{"formula": "SrH2", "sg": "Fm-3m", "xc": "PET-OMAD-S (machine-learned potential)", "Hill shear modulus [GPa]": 22.43, "E_VRH [GPa]": 55.85, "elastic stiffness constant C11 [GPa]": 64.06, "elastic stiffness constant C12 [GPa]": 22.68, "elastic stiffness constant C44 [GPa]": 23.68, "Poisson's ratio (Voigt–Reuss–Hill average)": 0.245}
{"formula": "chalcopyrite magnesium germanium phosphide", "xc": "DFT (PBEsol)", "Hill shear modulus [GPa]": 30.32, "E_VRH [GPa]": 79.30, "elastic stiffness constant C11 [GPa]": 106.1, "elastic stiffness constant C12 [GPa]": 51.40, "elastic stiffness constant C13 [GPa]": 57.70}
{"formula": "rock-salt cesium bromide", "sg": "Fm-3m, No. 225", "observed": "CsBr (Pm-3m): shear modulus 9 GPa (polycrystal, 260 K, Hill average computed from single-crystal elastic constants), Young's modulus 22 GPa", "xc": "PET-OMAD-S (machine-learned potential)", "Hill shear modulus [GPa]": 5.51, "E_VRH [GPa]": 14.36, "elastic stiffness constant C11 [GPa]": 28.61, "elastic stiffness constant C12 [GPa]": 3.80, "elastic stiffness constant C44 [GPa]": 2.98, "highest Γ-point phonon frequency of the simulation cell [cm⁻¹]": 73.07}
{"formula": "ZnHg2S3", "sg": "P3m1, No. 156", "xc": "Stillinger-Weber (force field)", "Hill shear modulus [GPa]": 27.36, "E_VRH [GPa]": 73.85, "elastic stiffness constant C11 [GPa]": 123.1, "elastic stiffness constant C12 [GPa]": 62.09, "elastic stiffness constant C13 [GPa]": 60.02, "elastic stiffness constant C33 [GPa]": 126.0}
{"formula": "RuWN", "sg": "P4/nmm", "xc": "PET-MAD-S 1.6 (machine-learned potential)", "Hill shear modulus [GPa]": 119.8, "E_VRH [GPa]": 321.4, "elastic stiffness constant C11 [GPa]": 642.6, "elastic stiffness constant C12 [GPa]": 238.1, "elastic stiffness constant C13 [GPa]": 221.1, "elastic stiffness constant C33 [GPa]": 440.5}
{"formula": "alpha-cesium chloride", "sg": "Pm-3m, No. 221", "case": "external pressure of 6 GPa", "observed": "CsCl (CsCl type, Pm-3m) at ambient pressure: C12 8.82 GPa (single crystal, 298 K), C44 8.04 GPa (single crystal, 298 K); CsCl (Pm-3m) at ambient pressure: Young's modulus 25 GPa, C11 36.44 GPa (single crystal, 298 K); CsCl (cubic, Pm-3m) at ambient pressure: shear modulus 10 GPa (polycrystal, 293 K)", "xc": "DFT-LDA", "Hill shear modulus [GPa]": 25.45, "E_VRH [GPa]": 65.78, "elastic stiffness constant C11 [GPa]": 75.08, "elastic stiffness constant C12 [GPa]": 41.73, "elastic stiffness constant C44 [GPa]": 33.78}
{"formula": "InZrN2", "sg": "P4/mmm, No. 123", "xc": "PET-OMAD-S (machine-learned potential)", "Hill shear modulus [GPa]": 90.72, "E_VRH [GPa]": 235.2, "highest Γ-point phonon frequency of the simulation cell [cm⁻¹]": 490.0, "E_mix (ref. ZrN and InN, both Fm-3m) [meV/atom]": 169.1, "Poisson's ratio (Voigt–Reuss–Hill average)": 0.297, "longitudinal sound velocity v_l (polycrystalline) [km s⁻¹]": 6.330}
{"formula": "Al6WZr", "sg": "P4/mmm, No. 123", "xc": "SevenNet-l3i5 (machine-learned potential)", "Hill shear modulus [GPa]": 43.63, "E_VRH [GPa]": 117.6, "elastic stiffness constant C11 [GPa]": 166.4, "elastic stiffness constant C12 [GPa]": 142.6, "elastic stiffness constant C13 [GPa]": 81.92, "elastic stiffness constant C33 [GPa]": 210.7}